According to DFT (r2SCAN), MgAg2Ga (P4/mmm) has an energy above hull of 26 meV/atom, a cohesive energy of 2.67 eV/atom, a states at Fermi level of 0.28 per eV per atom, an unenhanced Sommerfeld coefficient of 2.64 mJ/(mol K²) and a density of 7.45 g/cm³.
According to DFT (r2SCAN), Ti3VS4 (P2/m) has an energy above hull of 87 meV/atom, a cohesive energy of 5.30 eV/atom, a states at Fermi level of 0.57 per eV per atom, an unenhanced Sommerfeld coefficient of 10.72 mJ/(mol K²) and a density of 4.38 g/cm³.
According to DFT (r2SCAN), MgRh2Sb (I4/mmm) has an energy above hull of 45 meV/atom, a cohesive energy of 4.35 eV/atom, a states at Fermi level of 0.34 per eV per atom, an unenhanced Sommerfeld coefficient of 3.16 mJ/(mol K²), a density of 9.34 g/cm³ and a formation energy with spin-orbit coupling of -0.556 eV/atom.
At the DFT (r2SCAN) level, Mg3NbPt12 (P4/mmm) shows an energy above hull of 2 meV/atom, a cohesive energy of 5.66 eV/atom, a states at Fermi level of 0.71 per eV per atom, an unenhanced Sommerfeld coefficient of 26.9 mJ/(mol K²), a density of 17.03 g/cm³ and a formation energy with spin-orbit coupling of -0.649 eV/atom.